hexagonal HfN4NbV2 [P-6m2, no. 187] was studied in PBEsol, where its unit cell volume equals 77.19 Å³, its number of atoms in the cell equals 8 and its volume per atom equals 9.649 Å³.
orthorhombic Br6CdCs2Pb [Pmm2, no. 25] was studied in LDA, where its cell volume V (Z = 1) equals 348.8 Å³ and its volume per atom equals 34.88 Å³.
tetragonal GeHf2 [I4/mcm, no. 140] was studied in MACE-MPA-0 (machine-learned potential), where its cell volume V (Z = 4) equals 232.3 Å³.
triclinic BaO12Ti6 [P-1, no. 2] was studied in r2SCAN+U, where its volume of the conventional unit cell equals 462.5 Å³ and its number of formula units Z equals 2.
CaFe2F8 [I422] was studied in PBE+U, where its volume of the unit cell equals 298.1 Å³ and its number of formula units Z equals 2.
Within r2SCAN+rVV10, cubic AgCl6Fr2Y [Fm-3m, no. 225] is found to have a unit cell volume of 1216 Å³ and a number of formula units Z of 4.
Within r2SCAN, tetragonal Pd4Ru [I4/m, no. 87] is found to have a volume of the conventional unit cell (10 atoms) of 148.5 Å³.
tetragonal Br3CaO4Sb3 [I4mm, no. 107] was studied in r2SCAN+rVV10, where its unit cell volume (Z = 2) equals 420.2 Å³.
monoclinic Cr2MnMoO8 [Cm, no. 8] was studied in r2SCAN, where its volume of the conventional unit cell (Z = 2) equals 279.2 Å³ and its volume per atom equals 11.63 Å³.
Within r2SCAN+rVV10, tetragonal PbS [I4_1/amd, no. 141] is found to have a volume of the unit cell of 413.8 Å³ and a number of atoms in the cell of 16.
Within SevenNet-0 (machine-learned potential), monoclinic AgAl2BrO3 [Cm, no. 8] is found to have a cell volume V (Z = 2) of 218.6 Å³ and a volume per atom of 15.61 Å³.
orthorhombic Cd3PbSe4 [Pmmm, no. 47] was studied in AM05, where its unit cell volume equals 191.7 Å³ and its number of formula units Z equals 1.
orthorhombic BrGaO [Pca2_1, no. 29] was studied in r2SCAN+rVV10, where its volume of the unit cell (Z = 4) equals 253.2 Å³ and its volume per atom equals 21.10 Å³.
tetragonal Cl6CrRb2 [I4/mmm, no. 139] was studied in r2SCAN+rVV10, where its unit cell volume (18 atoms) equals 464.4 Å³ and its volume per atom equals 25.80 Å³.
orthorhombic Lu2Se4Sr [Pnma, no. 62] was studied in r2SCAN, where its unit cell volume (Z = 4) equals 750.1 Å³ and its volume per atom equals 26.79 Å³.
Within r2SCAN+U, tetragonal CaMg6NiO8 [P4/mmm, no. 123] is found to have a unit cell volume of 158.7 Å³ and a number of formula units Z of 1.
Within BEEF-vdW, rhombohedral InMg2N [R-3m, no. 166] is found to have a volume of the unit cell (hexagonal axes, Z = 3) of 210.6 Å³ and a volume per atom of 17.55 Å³.
Within r2SCAN+rVV10, orthorhombic CuSe4Tl [P2_12_12_1, no. 19] is found to have a conventional cell volume (Z = 4) of 593.8 Å³.
trigonal B3Se [P-3m1, no. 164] was studied in r2SCAN+rVV10, where its cell volume equals 108.8 Å³ and its number of formula units Z equals 2.
cubic O8W2Zr [P2_13, no. 198] was studied in MS2, where its conventional cell volume (44 atoms) equals 782.3 Å³.
monoclinic Ga2SSeTe [Cc, no. 9] was studied in SG4, where its conventional cell volume (Z = 4) equals 527.3 Å³.
rhombohedral BaSe2Tl2 [R-3m, no. 166] was studied in HSE06+D3, where its unit-cell volume (hexagonal axes, 15 atoms) equals 482.0 Å³ and its volume per atom equals 32.13 Å³.
orthorhombic AuCuO4Rb2 [Amm2, no. 38] was studied in WC, where its unit cell volume (Z = 2) equals 334.2 Å³ and its volume per atom equals 20.89 Å³.
V5ReFe4 [P4/mmm] was studied in PBEsol, where its volume of the conventional unit cell (10 atoms) equals 119.2 Å³.
Within GFN1-xTB (tight binding), orthorhombic As4Ga3In [Amm2, no. 38] is found to have a volume of the conventional unit cell of 389.4 Å³ and a number of formula units Z of 2.
Within RPBE, hexagonal Al6CoCu [P-6m2, no. 187] is found to have a cell volume (Z = 1) of 121.6 Å³ and a volume per atom of 15.19 Å³.
Within PBEsol, Hf5Se [C2/m] is found to have a unit cell volume (Z = 2) of 243.6 Å³.
Within PBEsol, trigonal Ge4Si3Sn [P3m1, no. 156] is found to have a unit cell volume of 184.3 Å³ and a number of formula units Z of 1.
Ba3Bi2O6 [I4/mmm] was studied in r2SCAN, where its unit cell volume equals 425.3 Å³ and its number of formula units Z equals 2.
Within AM05, tetragonal Cd2SeTe [P-4m2, no. 115] is found to have a volume of the conventional unit cell of 126.5 Å³ and a number of atoms in the cell of 4.
Within MACE-MPA-0 (machine-learned potential), tetragonal Ba4O5Zn [I4, no. 79] is found to have a unit cell volume of 399.7 Å³ and a number of atoms in the cell of 20.
Within PBEsol, NbTaV2Se8 [P-1] is found to have a conventional cell volume of 240.0 Å³, a number of atoms in the cell of 12 and a volume per atom of 20.00 Å³.